C6H2Cl2N2O (space group P212121) by r2SCAN+D3(BJ) → unit cell volume (Z = 4) 684.3 Å³
BaGaGeSb3 (space group P21/m) by DFT (PBEsol) (remark: doubtful: it relaxed to a cell whose proportions differ from the given one's by over 8%) → volume of the unit cell (Z = 2) 356.1 Å³